[DFT-HSE06] rhombohedral B8 Ce15 N25 (R-3c): spin moment of Ce = 0.93 μB
[r2SCAN+D4] CeSn3 (Pm-3m): spin moment of Ce = 0.96 μB
[r2SCANh] cubic CeN (cerium nitride) (Fm-3m): spin moment of Ce = 0.84 μB
[PBE+D3] cubic CeRu4Sb12 (cerium ruthenium antimonide) (Im-3): spin moment of Ce = 0.58 μB